Calculated properties

[PBE+U] MnFeTa2O8 (space group Cm): unit cell volume = 276.0 Å³, number of formula units Z = 2
[hybrid DFT (HSE06)] orthorhombic tin aluminum niobium oxide (Sn2AlNbO6) (space group Pmm2, #25): volume of the unit cell = 128.4 Å³, number of atoms in the cell = 10, volume per atom = 12.84 Å³
[PET-OMAD-S (machine-learned potential)] RhB (space group P63/mmc): unit cell volume = 39.62 Å³, number of atoms in the cell = 4
[PET-OMat-S+D3(BJ) (machine-learned potential)] WMo3S8 (space group Imm2): unit cell volume = 420.5 Å³, number of formula units Z = 2
[PET-OMat-S (machine-learned potential)] Rh7Si (space group Fm-3m): unit-cell volume = 441.0 Å³, number of formula units Z = 4
[DFT-PBE] monoclinic samarium oxide: unit cell volume = 457.5 Å³, number of formula units Z = 6
[DFT (r2SCAN)] orthorhombic intermetallic VNi (space group Pmm2, #25): volume of the conventional unit cell = 71.40 Å³, number of formula units Z = 3
[r2SCAN+rVV10] cinnabar cadmium telluride (space group P3121, #152): cell volume = 185.7 Å³, number of formula units Z = 3
[DFT (r2SCAN)] monoclinic Ca2N6Ra3Si2 (space group C2/c, #15): conventional cell volume = 944.8 Å³, number of formula units Z = 4
[DFT (r2SCAN)] rhombohedral intermetallic SrCaMg2Ag4 (space group R-3m, #166): cell volume (hexagonal axes) = 592.8 Å³, number of formula units Z = 3
[DFT (LDA)] BN (space group P-6m2): unit-cell volume = 34.00 Å³, number of atoms in the cell = 4
[DFT (r2SCAN)] cubic barium cerium ruthenium oxide (Ba2CeRuO6) (space group Fm-3m, #225): cell volume V = 598.5 Å³, number of formula units Z = 4
[r2SCAN+rVV10] monoclinic thallium tantalum chloride (TlTaCl6) (space group C2/c, #15): volume of the conventional unit cell (32 atoms) = 826.2 Å³
[DFT (r2SCAN)] tetragonal Al8NP7 (space group P-4m2, #115): cell volume V = 301.6 Å³, number of atoms in the cell = 16, volume per atom = 18.85 Å³
[r2SCAN+rVV10] SrCuTeO4 (space group Cc): volume of the conventional unit cell (Z = 4) = 412.7 Å³
[DFT (r2SCAN)] tetragonal praseodymium palladium platinum boride (PrPd2PtB) (space group P4mm, #99): unit cell volume (5 atoms) = 82.80 Å³